formula; theory; remark; refractive index at 1550 nm
S₀.₅₈As₀.₂₇In₀.₁₅ glass; r2SCAN with HSE06's shift; a learned potential made the glass; 2.535
S₀.₅₉Ge₀.₄₁ glass; r2SCAN with HSE06's shift; a learned potential made the glass; 2.498
Ge₀.₄₁Se₀.₂₂Te₀.₂₂Ga₀.₁₅ glass; r2SCAN with HSE06's shift; a learned potential made the glass; 4.052
Sb₀.₃₈Se₀.₃₈Ge₀.₂₄ glass; r2SCAN with HSE06's shift; a learned potential made the glass; 4.429